First-principles data

Within r2SCAN, PbSi3CGe3 (Pmm2, no. 25) is found to have a cell volume V (Z = 1) of 162.7 Å³.
Li12Mn4SO11 (Amm2) was studied in MACE-MPA-0 (machine-learned potential) (remark: not the ground state), where its conventional cell volume (Z = 2) equals 628.5 Å³.
Within PBEsol+D3(BJ), cadmium telluride is found to have a cell volume V (8 atoms) of 265.9 Å³.
Within HSEsol, TiLaSbO6 (P312, no. 149) is found to have a cell volume (9 atoms) of 119.3 Å³.